{"compound": "zinc-blende GaP", "space_group": "F-43m", "method": "PBEsol+D3(BJ)", "cell volume V (8 atoms) [Å³]": 159.1, "volume per atom [Å³]": 19.89}
{"compound": "MgHf₂Sn", "space_group": "P4/mmm", "method": "DFT (r2SCAN)", "cell volume V (4 atoms) [Å³]": 84.25}
{"compound": "Ti2B2C", "space_group": "P63/mmc", "method": "DFT (PBE)", "cell volume V [Å³]": 92.30, "number of formula units Z": 2}
{"compound": "Ti₃Re₄Si", "space_group": "Im3̄m", "method": "DFT (r2SCAN)", "cell volume V [Å³]": 230.7, "number of atoms in the cell": 16, "volume per atom [Å³]": 14.42}
{"compound": "Cd₃Hg₂Se₅", "space_group": "R3m", "method": "PBEsol+D3", "cell volume V (hexagonal axes) [Å³]": 835.9, "number of formula units Z": 3, "volume per atom [Å³]": 27.86}
{"compound": "CaZrSn2Si2", "space_group": "Imm2", "method": "DFT (PBE)", "cell volume V (12 atoms) [Å³]": 286.3, "volume per atom [Å³]": 23.86}
{"compound": "TiCuAl₂", "space_group": "P4/mmm", "method": "MACE-MPA-0 (machine-learned potential)", "cell volume V (Z = 1) [Å³]": 58.38}
{"compound": "V₄LiCuC₂", "space_group": "P6̄m2", "method": "DFT (PBEsol)", "cell volume V (Z = 1) [Å³]": 95.15}
{"compound": "Li₂TiO₃ (lithium metatitanate)", "space_group": "C2/c", "method": "rigid-ion Morse (force field)", "cell volume V (24 atoms) [Å³]": 213.8, "volume per atom [Å³]": 8.909}
{"compound": "In₅AlP₄Sb₂", "space_group": "P3m1", "method": "rVV10", "cell volume V [Å³]": 345.9, "number of formula units Z": 1}
{"compound": "cubic indium nitride", "method": "DFT (PBEsol)", "cell volume V (8 atoms) [Å³]": 124.0}
{"compound": "Ag₆SbAsO₈", "space_group": "P23", "method": "DFT (PBEsol)", "cell volume V (16 atoms) [Å³]": 233.0, "volume per atom [Å³]": 14.56}
{"compound": "HfZrS₂Se₂", "space_group": "Cm", "method": "optB88-vdW", "cell volume V [Å³]": 287.0, "number of formula units Z": 2}
{"compound": "Hg₄CI₄", "space_group": "I4/mmm", "method": "SevenNet-l3i5 (machine-learned potential)", "cell volume V (18 atoms) [Å³]": 510.5}
{"compound": "LaPt3Al2", "space_group": "P6/mmm", "method": "DFT (PBEsol)", "cell volume V [Å³]": 107.1, "number of atoms in the cell": 6, "volume per atom [Å³]": 17.85}
{"compound": "Ga₄Te₂SeS", "space_group": "Pm", "method": "PET-OMAD-S+D3(BJ) (machine-learned potential)", "cell volume V (8 atoms) [Å³]": 198.6, "volume per atom [Å³]": 24.82}
{"compound": "InGaP2", "space_group": "Cm", "method": "DFT (PBEsol)", "cell volume V [Å³]": 545.8, "number of formula units Z": 6, "volume per atom [Å³]": 22.74}
{"compound": "MoB-type tungsten monoboride", "method": "SevenNet-0 (machine-learned potential)", "cell volume V (16 atoms) [Å³]": 168.9}
{"compound": "LaGeNO₂", "space_group": "Imma", "method": "DFT (r2SCAN)", "cell volume V [Å³]": 231.6, "number of formula units Z": 4}
{"compound": "Th3P4-type zirconium(IV) nitride", "method": "rev-vdW-DF2", "cell volume V (Z = 4) [Å³]": 307.2}
{"compound": "La3GaO6", "space_group": "Cmc21", "method": "DFT (r2SCAN)", "cell volume V [Å³]": 631.6, "number of formula units Z": 4}
{"compound": "HgCd2I6", "space_group": "I-42m", "method": "DFT (PBE)", "cell volume V [Å³]": 2166, "number of atoms in the cell": 36}
{"compound": "InSbS4", "space_group": "P2/m", "method": "r²SCAN+rVV10", "cell volume V (6 atoms) [Å³]": 138.2}
{"compound": "LuNiGeSi₂", "space_group": "Cmmm", "method": "DFT (r2SCAN)", "cell volume V [Å³]": 323.2, "number of atoms in the cell": 20}